Simulation summary

| compound | symmetry | system | theory | result |
|---|---|---|---|---|
| DyRu0.75Co0.25Si | No. 62 | random alloy | r2SCAN | mean nearest-neighbour Co–Si distance 2.45 angstrom; mean nearest-neighbour Ru–Si distance 2.49 angstrom |
| YV$_{0.5}$P$_{0.5}$O$_4$ | #141 | random-alloy phase | r2SCAN | mean nearest-neighbour V–O distance 1.70 angstrom; mean nearest-neighbour P–O distance 1.55 angstrom |